Calculated properties

NiAs-type chromium(II) selenide was studied in BEEF-vdW (remark: not the ground state), where its unit-cell volume (Z = 2) equals 79.66 Å³ and its volume per atom equals 19.92 Å³.

Within DFT-PBEsol, MgCdZn2O4 (Amm2) is found to have a cell volume of 215.4 Å³, a number of formula units Z of 2 and a volume per atom of 13.46 Å³.

Mo3TiTe8 (#187) was studied in vdW-DF-cx, where its unit cell volume (Z = 1) equals 301.8 Å³ and its volume per atom equals 25.15 Å³.

Within r²SCAN+D3(BJ)+SOC, Cu2PdY3 (#123) is found to have a unit cell volume of 123.6 Å³ and a number of atoms in the cell of 6.

cerussite (PbCO3) (Pnma) was studied in vdW-DF2, where its unit cell volume (Z = 4) equals 292.6 Å³ and its volume per atom equals 14.63 Å³.

Within DFT (LDA), MnGeAs2 (I-42d) is found to have a volume of the conventional unit cell of 343.2 Å³ and a number of atoms in the cell of 16.

Ga10Cu3FeBa2 (#8) was studied in DFT-PBEsol, where its volume of the unit cell equals 580.4 Å³ and its number of atoms in the cell equals 32.

Within PET-OMAD-S (machine-learned potential), Li5NaP2 (#156) is found to have a volume of the conventional unit cell (8 atoms) of 126.8 Å³.

V2Mg3O5 (#12) was studied in r²SCAN+U, where its unit cell volume equals 192.6 Å³ and its number of atoms in the cell equals 20.

Within r²SCANh+SOC, Ga3In3As2Sb4 (#156) is found to have a unit cell volume (12 atoms) of 355.1 Å³.

GaAlK2Se4 (#5) was studied in AM05, where its unit cell volume (16 atoms) equals 495.1 Å³.

NaLiFe2Sb2 (P4mm) was studied in DFT-PBEsol, where its unit-cell volume equals 119.3 Å³ and its number of formula units Z equals 1.

graphite (carbon) (#194) was studied in r²SCAN+D4, where its unit cell volume equals 35.20 Å³ and its number of atoms in the cell equals 4.

Within B3LYP, B20 RuGe is found to have a cell volume V (Z = 4) of 119.3 Å³.

Within r²SCAN+rVV10, NH3OF4 (#1) is found to have a volume of the conventional unit cell of 92.52 Å³ and a number of formula units Z of 1.

Within PET-OMat-S (machine-learned potential), PuB2C (#166) is found to have a unit cell volume (hexagonal axes, Z = 9) of 401.1 Å³.

TiPbO2Se (#123) was studied in SevenNet-l3i5 (machine-learned potential), where its volume of the unit cell equals 83.58 Å³ and its number of atoms in the cell equals 5.

InAl7As8 (#164) was studied in MACE-MPA-0 (machine-learned potential), where its cell volume V (16 atoms) equals 308.2 Å³ and its volume per atom equals 19.26 Å³.

Within r²SCAN+D3(BJ), TiZrSe2Te2 (#164) is found to have a volume of the conventional unit cell of 158.1 Å³ and a number of formula units Z of 1.

Within DFT-HSE06, BiIr2SbSe2 (#4) is found to have a unit cell volume of 243.9 Å³ and a number of atoms in the cell of 12.

Within DFT-PBEsol, Ni4Co3RuGe4 (#156) is found to have a cell volume V of 139.8 Å³, a number of atoms in the cell of 12 and a volume per atom of 11.65 Å³.

GaAlLa2 (#5) was studied in DFT-PBEsol, where its volume of the unit cell equals 217.7 Å³ and its number of atoms in the cell equals 8.

B2AsP (#29) was studied in DFT-r2SCAN, where its volume of the conventional unit cell (Z = 8) equals 403.8 Å³.

stannic oxide (#180) was studied in DFT (LDA), where its unit cell volume (9 atoms) equals 199.6 Å³ and its volume per atom equals 22.18 Å³.